Within r2SCAN, Sc4In2O9 (P-3c1) is found to have a total spin moment of 0.00 μB per formula unit. orthorhombic Al2InSb3 (Cmc21, #36) was studied in r2SCAN, where its total magnetic moment equals 0.00 μB/formula unit. Within PBE, CsCl-type ZrCu (remark: doubtful) is found to have a total spin moment of 0.00 μB per formula unit. TaFe2 (P63/mmc) was studied in PBEsol (remark: the magnetic order is undecided), where its M_tot equals 0.41 μB per formula unit. monoclinic SnLi2Se3 (Cc, #9) was studied in r2SCAN, where its M_tot equals 0.00 μB per formula unit. Within r2SCAN, rhombohedral Sc2AsSe (R-3m, #166) is found to have a magnetic moment per formula unit of 0.00 μB. monoclinic Al3AuFe3Cs4H18 (P2/m, #10) was studied in r²SCAN+rVV10, where its total spin moment equals 0.00 μB/formula unit. Within r2SCAN, RbN (P4/nmm) (remark: the magnetic order is undecided) is found to have a total spin moment per formula unit of 0.05 μB. Within vdW-DF3-opt2, double perovskite caesium sodium bismuth chloride is found to have a net magnetic moment of 0.00 μB per formula unit. Within PBEsol, trigonal Sn3NdSb5 (P3m1, #156) (remark: 4f moments left out) is found to have a total magnetic moment per formula unit of 0.00 μB. orthorhombic W2V7Ge (Cmmm, #65) was studied in r2SCAN, where its net magnetic moment equals 0.00 μB/formula unit. Within r²SCAN+D4, orthorhombic PCl5 (phosphorus(V) chloride) (Pbcm, #57) is found to have a M_tot of 0.00 μB per formula unit. orthorhombic NbZrP (Pnma, #62) was studied in PBE, where its total magnetic moment equals 0.00 μB/formula unit. Within PBEsol+SOC, tetragonal iron hemiboride (I4/mcm, #140) is found to have a total spin moment of 3.70 μB/formula unit. Within r²SCAN+rVV10, TaS (P63/mmc) is found to have a net magnetic moment of 0.00 μB/formula unit. hexagonal VTe2 (vanadium(IV) telluride) (P63mc, #186) was studied in LDA (remark: another spin order may be lower), where its total spin moment per formula unit equals 1.01 μB. Within r²SCAN+rVV10, MnTaS4 (P2/m) is found to have a total spin moment of 3.88 μB per formula unit. WC-type ruthenium monoboride was studied in r2SCAN, where its total magnetic moment equals 0.00 μB/formula unit. orthorhombic Pb2Mg6Si (Immm, #71) was studied in r2SCAN, where its magnetic moment per formula unit equals 0.00 μB. tetragonal Cd2SiS4 (I-42m, #121) was studied in HSE06, where its total spin moment equals 0.00 μB per formula unit. Within PBEsol, tetragonal PtRh5Fe2 (I4/mmm, #139) is found to have a magnetic moment of 7.50 μB per formula unit. Within r2SCAN, tetragonal Ga3Co2 (P4, #75) is found to have a net magnetic moment of 0.00 μB per formula unit. Within r2SCAN, monoclinic Cu5CoTi6 (C2/m, #12) (remark: another spin order may be lower) is found to have a total magnetic moment of 6.19 μB/formula unit. Within r2SCAN, cubic Sc6BBi2 (Fm-3m, #225) is found to have a total magnetization per formula unit of 4.34 μB. Within r2SCAN, BaSr4O5 (C2/m) is found to have a net magnetic moment of 0.00 μB per formula unit. tetragonal Tl2Cu2Nb3 (P4/nmm, #129) was studied in r2SCAN, where its net magnetic moment equals 0.00 μB/formula unit. Within PBEsol, trirutile-type manganese(II) antimonate (remark: not the ground state) is found to have a M_tot of 4.82 μB per formula unit. Within r2SCAN, rhombohedral Os2Re2Mo3C4 (R3m, #160) is found to have a magnetic moment of 0.00 μB/formula unit. tetragonal In3MgCa2 (P4/mmm, #123) was studied in r2SCAN, where its total spin moment equals 0.00 μB per formula unit. Within r2SCAN, cubic MoTi (Pm-3m, #221) is found to have a total magnetic moment of 0.00 μB/formula unit. hexagonal Bi3CuPr5 (P63/mcm, #193) was studied in r²SCAN+rVV10 (remark: 4f moments left out), where its total magnetization per formula unit equals 0.83 μB. Within PBEsol+SOC, tetragonal MoFr2OI5 (I4mm, #107) (remark: not the ground state) is found to have a total magnetic moment of 0.99 μB/formula unit.